DFT results

The (01-12) surface of TaFeIr2Al2 (P-3m1) was studied in r²SCAN, where its work function equals 4.76 eV. Within r²SCAN, the (111) surface of Nb3W (Pmma) is found to have a work function of 4.07 eV.